r2SCAN predicts that Mn2 Pd8 Te1 (space group C2/m) has a volume of the conventional unit cell of 342.3 Å³ and a number of atoms in the cell of 22.
PBEsol predicts that Ag3 Cu4 Ni1 (space group Cm) has a volume of the conventional unit cell (16 atoms) of 213.8 Å³.